1. Ti4CuSnC2 [P-6m2, No. 187]: r2SCAN field gradient Vzz (C) 0.18 ×10²¹ V/m², field gradient's asymmetry (C) 0.00
2. LaYZn2Ge2 [P63/mmc]: r2SCAN field gradient Vzz (Zn) 1.81 ×10²¹ V/m², field gradient's asymmetry (Zn) 0.00, quadrupole coupling size (Zn) 5.35 MHz, highest NQR line (Zn) 1.60 MHz, field gradient Vzz (Ge) -3.57 ×10²¹ V/m², field gradient's asymmetry (Ge) 0.00
3. CuCoPtS4 [Imma]: r2SCAN field gradient Vzz (Cu) 0.41 ×10²¹ V/m², field gradient's asymmetry (Cu) 0.93, quadrupole coupling size (Cu) 2.17 MHz, highest NQR line (Cu) 1.23 MHz, field gradient Vzz (Co) -3.38 ×10²¹ V/m², field gradient's asymmetry (Co) 0.32
4. YGe2NbO8 [I-4m2, No. 119]: r2SCAN field gradient Vzz (Y) 11.3 ×10²¹ V/m², field gradient's asymmetry (Y) 0.00, field gradient Vzz (Nb) -0.78 ×10²¹ V/m², field gradient's asymmetry (Nb) 0.00, quadrupole coupling size (Nb) 6.04 MHz, highest NQR line (Nb) 1.01 MHz